{"formula": "LiPd2In", "sg": "I4/mmm", "xc": "r2SCAN", "magnitude of C_Q(Pd) [MHz]": 89.7, "highest NQR transition frequency for Pd [MHz]": 26.9, "In-site V_zz [×10²¹ V/m²]": -5.69, "EFG asymmetry parameter η at the In site": 0.00, "magnitude of C_Q(In) [MHz]": 106, "highest NQR transition frequency for In [MHz]": 17.7}
{"formula": "NaNpTeSe", "sg": "R3m", "xc": "r²SCAN+rVV10", "mean Bader basin volume V_Bader of Na [Å3]": 9.9, "mean Bader basin volume V_Bader of Np [Å3]": 23.0, "mean Bader basin volume V_Bader of Te [Å3]": 46.5, "mean Bader basin volume V_Bader of Se [Å3]": 39.0}
{"formula": "Am2O2(SO4)", "sg": "C2/c", "xc": "r2SCAN", "6d-projected electron count per Am site in the occupied bands": 1.1, "centroid of the occupied Am 6d PDOS (E_F = 0) [eV]": -4.85, "5f-projected electron count per Am site in the occupied bands": 6.2, "centroid of the occupied Am 5f PDOS (E_F = 0) [eV]": -0.90, "3p-projected electron count per S site in the occupied bands": 1.2, "centroid of the occupied S 3p PDOS (E_F = 0) [eV]": -9.10}
{"formula": "FrCuNiF6", "sg": "Imma", "xc": "r²SCAN+U", "size of the spin moment per copper atom with spin-orbit interaction included [μB]": 1.17, "size of the spin moment per nickel atom with spin-orbit interaction included [μB]": 1.63}
{"formula": "spinel Sn3N4", "sg": "Fd-3m", "case": "Sb on Sn's site, site 16d at 0.5 0.5 0.5", "xc": "HSE06", "charge-state transition level (+1/0) referenced to the VBM [eV]": 1.64, "charge-state transition level (+1/0) under the CBM [eV]": 0.00}
{"formula": "Ag3BiS2Te2", "sg": "C2", "xc": "PBEsol", "remark": "without LO-TO splitting", "highest-frequency Γ mode without LO–TO splitting [cm^-1]": 263}
{"formula": "ScMn2P2", "sg": "I4/mmm", "xc": "PBEsol", "D_calc [g/cm³]": 5.565, "mean nearest-neighbour distance [angstrom]": 2.336, "lattice parameter a [angstrom]": 3.761, "c [angstrom]": 9.148, "⟨d⟩ from the Sc site to its 16 NNs [angstrom]": 2.930}
{"formula": "Zr3N2", "sg": "R-3m", "case": "P = 4.5 GPa", "xc": "HSE06", "mean atomic volume [Å^3/atom]": 14.1}
{"formula": "Ag5Zn2Ga2", "sg": "P-1", "xc": "r2SCAN", "unscreened free-carrier plasma energy ħω_p [eV]": 7.07, "minimum principal-axis bare plasma energy ħω_p,min [eV]": 6.50, "energy of the lowest-lying plasmon [eV]": 9.59, "localized surface plasmon resonance quality factor −ε_1/ε_2 at 633 nm": 1.2, "absorptance averaged over the solar spectrum in the opaque limit [%]": 20, "daylight transmittance of a 10 nm film [%]": 21}
{"formula": "CaSn2Se3", "sg": "Immm", "xc": "HSE06 with spin–orbit coupling", "Seebeck coefficient at zero doping and T = 600 K [μV K⁻¹]": 52, "Seebeck coefficient at zero doping and T = 900 K [μV K⁻¹]": 31}
{"formula": "a-La18.18Hf18.18O63.64 (at.%)", "case": "O_i center, mean across sites", "xc": "HSE06", "remark": "this method failed its lab check; a learned potential made the glass", "charge-state transition level (+1/0) referenced to the VBM [eV]": 0.74, "charge-state transition level (+1/0) under the CBM [eV]": 4.59, "charge-state transition level (0/-1) referenced to the VBM [eV]": 2.22, "charge-state transition level (0/-1) under the CBM [eV]": 3.11, "charge-state transition level (-1/-2) referenced to the VBM [eV]": 1.28, "charge-state transition level (-1/-2) under the CBM [eV]": 4.05}
{"formula": "Ba3TiS5", "sg": "I4/mcm", "case": "Cl on S's site, site 4c at 0 0 0, in the growth that favours it most", "xc": "r²SCAN+rVV10 with HSE06 band edges", "defect formation energy of the +1 charge state for E_F at the valence band edge [eV]": -1.73, "defect formation energy of the 0 charge state for E_F at the valence band edge [eV]": 0.38}
{"formula": "Pt2AgZn", "sg": "P4/mmm", "xc": "HSE06", "remark": "without LO-TO splitting", "highest-frequency Γ mode without LO–TO splitting [cm^-1]": 215}
{"formula": "CuGa5S8", "sg": "C2", "xc": "r2SCAN", "remark": "signs depend on the cell's orientation", "second-order non-linear optical coefficient d16 [pm/V]": 16.2, "second-order non-linear optical coefficient d23 [pm/V]": -15.5, "second-order non-linear optical coefficient d22 [pm/V]": 5.25, "second-order non-linear optical coefficient d14 [pm/V]": 5.12}
{"formula": "Nd2Ni12P7", "sg": "P-6", "xc": "r2SCAN", "elastic stiffness C11 [GPa]": 295, "elastic stiffness C12 [GPa]": 135, "elastic stiffness C13 [GPa]": 115, "elastic stiffness C33 [GPa]": 269, "elastic stiffness C44 [GPa]": 73.0}
{"formula": "NaAl(CO3)(OH)2", "sg": "Imma", "xc": "r2SCAN", "constant-volume specific heat (Cv, 298 K) [J/g·K]": 0.956}
{"formula": "Nb2Pt3", "sg": "Immm", "case": "(011) face, Pt termination above Nb", "xc": "r2SCAN", "WF [eV]": 4.86}
{"formula": "Rh3B", "sg": "Pnma", "case": "(031) face", "xc": "r2SCAN", "WF [eV]": 5.21}
{"formula": "scheelite-type CaMoO4", "sg": "I41/a", "case": "under biaxial strain of +0.5% in the (110) plane", "xc": "HSE06+BSE", "binding energy E_bind of the lowest momentum-direct exciton [eV]": 1.445, "E_opt (first bright exciton) [eV]": 3.959, "n(589 nm) with excitonic effects": 2.073, "experiment": "unstrained CaMoO4 (powellite, I41/a): refractive index = 1.97 (at 589 nm, single listed index)"}
{"formula": "ZnMn2S4", "sg": "Fd-3m", "case": "(110) surface, ending in half a plane of S over Mn and, on the other side, ending in half a plane of S over ZnMnS2", "xc": "r2SCAN", "mean surface excess energy per unit area [J m-2]": 0.74, "mean direction-averaged surface stress (tensile positive) [N/m]": -0.1}
{"formula": "Na2O2", "sg": "P-62m", "case": "(10-12) face", "xc": "r²SCAN+rVV10", "remark": "may be polar", "surface formation energy [J m-2]": 0.91}
{"formula": "K2NiF4-type Ca2GeO4", "case": "+0.5% uniaxial deformation along [110]", "xc": "HSE06", "computed E_gap [eV]": 5.07}
{"formula": "ScAu6Zn5", "sg": "Cmmm", "xc": "r2SCAN", "ratio of absorption cross-section to particle volume for a small sphere suspended in water at wavelengths of 400 to 700 nm [μm²/μm³]": 13, "ratio of absorption cross-section to particle volume for a small sphere suspended in water at wavelengths of 700 to 1350 nm [μm²/μm³]": 2.8}
{"formula": "YWN3", "sg": "R3c", "case": "at 10 GPa", "xc": "r2SCAN", "mean atomic volume [Å^3/atom]": 11.6}